DFT results

We ran PET-MAD-S 1.6 (machine-learned potential) on LiCa2AgCl6 (space group #146) and found that its conventional cell volume (hexagonal axes, Z = 3) is 738.0 Å³ and its volume per atom is 24.60 Å³.

When HfTiSiGeO8 (space group #44) is calculated with SevenNet-0 (machine-learned potential), the unit cell volume (24 atoms) is 246.3 Å³.